{"formula": "CaAlSn", "sg": "P6₃/mmc", "xc": "DFT (r2SCAN)", "average Bader volume of Ca [Å3]": 15.2, "average Bader volume of Al [Å3]": 17.9, "average Bader volume of Sn [Å3]": 44.8}
{"formula": "Mg₂FePt₉", "sg": "P4/mmm", "xc": "DFT (r2SCAN)", "average Bader volume of Mg [Å3]": 4.9, "average Bader volume of Fe [Å3]": 9.4, "average Bader volume of Pt [Å3]": 17.8}
{"formula": "Cs₃AuO", "sg": "P6₃/mmc", "xc": "r2SCAN+rVV10", "average Bader volume of Cs [Å3]": 37.0, "average Bader volume of Au [Å3]": 50.0, "average Bader volume of O [Å3]": 16.9}
{"formula": "ScCuB", "sg": "Cmcm", "xc": "DFT (r2SCAN)", "average Bader volume of Sc [Å3]": 9.8, "average Bader volume of Cu [Å3]": 15.9, "average Bader volume of B [Å3]": 11.8}
{"formula": "CdGeN2", "sg": "I-42d", "xc": "DFT (r2SCAN)", "average Bader volume of Cd [Å3]": 16.1, "average Bader volume of Ge [Å3]": 8.8, "average Bader volume of N [Å3]": 13.7}
{"formula": "SrMn5P3", "sg": "Cmcm", "xc": "DFT (r2SCAN)", "average Bader volume of Sr [Å3]": 18.3, "average Bader volume of Mn [Å3]": 12.5, "average Bader volume of P [Å3]": 21.2}
{"formula": "Ag₃In₃SnS₈", "sg": "R3̄m", "xc": "DFT (r2SCAN)", "average Bader volume of Ag [Å3]": 18.7, "average Bader volume of In [Å3]": 15.2, "average Bader volume of Sn [Å3]": 14.3, "average Bader volume of S [Å3]": 24.9}
{"formula": "VRuAg₂", "sg": "P4/nmm", "xc": "DFT (r2SCAN)", "average Bader volume of V [Å3]": 9.9, "average Bader volume of Ru [Å3]": 17.4, "average Bader volume of Ag [Å3]": 17.2}